Computed values

Ga2GeTe (I-42d), gallium-site nickel (Ni(Ga)), under the most favorable growth conditions for the defect | r²SCAN+rVV10 with HSE06 band edges | midgap formation energy: 2.15 eV